GaAgNb4C2 (P-6m2) / r2SCAN / second-order elastic constant C11: 309 GPa / second-order elastic constant C12: 115 GPa / second-order elastic constant C13: 121 GPa / second-order elastic constant C33: 262 GPa / second-order elastic constant C44: 64.6 GPa
ordered TiPdSn0.5Ge0.5 (Pm) / HSE06 / calculated Eg (direct): 0.82 eV / bandgap calculated with spin–orbit coupling (SOC): 0.79 eV / calculated smallest direct gap including spin–orbit coupling (SOC): 0.79 eV
CdNa2STe (P3m1) / PET-OMat-S (machine-learned potential) / C44: 10.81 GPa / νH: 0.297 / longitudinal sound speed in the polycrystalline material: 3.246 km/s / transverse wave speed cT in a polycrystalline solid: 1.744 km/s / Debye temperature (elastic): 192.8 K
V4SiSe4S4 (F-43m) / r²SCAN+U and PBEsol+U (remark: signs depend on the cell's orientation) / piezoelectric matrix element d34 (strain-charge form): -1.7 pC/N / piezoelectric matrix element d36 (strain-charge form): 2.7 pC/N
CuAgSe (C2/m) / r2SCAN / ρ × λ (worst axis): 505 ×10⁻¹⁶ Ω m²
C2H10Cr2N2O7 (C2/c) / r²SCAN+U+rVV10 / elastic shear modulus: 12.9 GPa / elastic modulus: 33.7 GPa / negative ratio of transverse to axial strain: 0.31 / mass per unit volume: 2.27 g/cm3 / B: 28.2 GPa / universal anisotropy index A^U: 1.2
Sn2Ga2Ti (P4/nmm) / r2SCAN / mass per unit volume: 6.84 g/cm3 / E_hull (compound itself excluded from the hull): 120 meV/atom / E_coh per atom: 3.55 eV/atom / density of states at the Fermi level: 0.40 per eV per atom
VAgGa (P4/nmm) / PET-MAD-S 1.6 (machine-learned potential) / mean atomic volume: 15.2 A^3/atom
Hg2P3Br (Pbcn) / r2SCAN / second-order elastic constant C44: 19.2 GPa / second-order elastic constant C55: 35.7 GPa / second-order elastic constant C66: 25.8 GPa
Na2Ca(SO4)2 (C2/c), electrons / r²SCAN+SOC / Seebeck coefficient at 300 K and a carrier concentration of 1e+18 cm⁻³: -413 uV/K / Seebeck coefficient at 300 K and a carrier concentration of 1e+19 cm⁻³: -222 uV/K / Seebeck coefficient at 300 K and a carrier concentration of 1e+20 cm⁻³: -73 uV/K
YAg2Al5 (Immm) / r2SCAN / Drude plasma energy ħΩ_p: 4.73 eV / RMS Fermi velocity: 7.77 ×10⁵ m/s / figure of merit ρ0λ: 18.0 ×10⁻¹⁶ Ω m² / minimum plasma energy ħω_p: 3.94 eV / ωp,max: 5.60 eV / figure of merit ρλ along the optimal transport axis: 13.8 ×10⁻¹⁶ Ω m²
ordered Sc1.5In0.5N (P63/mmc) / r2SCAN / phonon free energy at 50 K: 56 meV/atom / phonon free energy at 100 K: 55 meV/atom / phonon free energy at 200 K: 45 meV/atom / phonon free energy at 298 K: 26 meV/atom / phonon free energy at 600 K: -68 meV/atom / phonon free energy at 1000 K: -249 meV/atom
KSnC2O4F (P21/c) / r²SCAN+rVV10 / calculated Eg (direct): 2.93 eV / bandgap calculated with spin–orbit coupling (SOC): 2.82 eV
Ga3Ca2Ge (Pmm2) / r2SCAN / Re εr at 633 nm wavelength: 21 / Im(ε) at 633 nm: 16
ordered Mg0.25Cd0.5Zn0.25O (R3m) / PBEsol / formation energy from the elements: -1.49 eV/atom
VZrBa2O6 (1 1 0) surface (I4/mmm), terminated by ZrVO4 over Ba2O2, from the bulk band edges / HSE06 / CBM depth below vacuum: 3.91 eV
Y6Te3SeS2 (C2/m) / r²SCAN+rVV10 / lightness (L*): 71 / CIE a*: 0.00 / CIELAB b*: 21 / chroma (C*ab): 21
Zn2ScGe (P4/mmm) / PBEsol / bulk elastic modulus: 92 GPa
CdP4O11 (P-1) / r²SCAN+rVV10 / formation energy from the elements: -2.19 eV/atom
Cs2AcPuS4 (P2/m) / r²SCAN+rVV10 shifted to the HSE06 gap / long-wavelength limit of the optical refractive index n∞: 2.08 / high-frequency dielectric constant: 4.34 / n(589 nm): 2.17 / long-wavelength Δn: 0.115 / Δn(589 nm): 0.161 / photon energy hν at the 1 per micron onset of direct absorption: 2.75 eV
ordered Ta0.625Nb0.375N (Amm2) / r2SCAN / mean atomic volume: 10.6 A^3/atom
Pd2As (Cmc21), -3.6% biaxial strain in the (001) plane, other dimensions held / r2SCAN / near-Fermi-level density of states (DOS, window half-width ≈ 0.4 eV): 0.320 states/eV per atom / energy relative to the unstrained structure: 39.05 meV/atom / direction-averaged in-plane stress σip (positive for tension): -12.65 GPa
CaLiSb (Pnma) / r2SCAN / high-frequency dielectric constant ε∞ (r2SCAN): 9.03
TlLi3 (Fm-3m) / r2SCAN / elastic shear modulus: 15 GPa / elastic modulus: 37 GPa